Calculated properties

formula	symmetry	functional	enthalpy of formation [eV per atom]
ZrWIr6	P-6m2	GGA-PBEsol	-0.55
In7Ge3	P-3	GGA-PBEsol	0.03
C₁₃H₁₆O₃	P2₁	r²SCAN+rVV10	-0.23
Sc2CoP	Amm2	r²SCAN	-0.96